DFT results

rVV10 gives Hf3Pt2SSe9 [P3m1] a min. optical phonon freq. at Γ (imag. as negative) of 12.80 cm-1.
DFT-r2SCAN predicts that YPt2Zn [#166] has a lightness (L*) of 79, an a* value of 0.00, a colour coordinate b* of 5 and a CIELAB chroma C* of 5.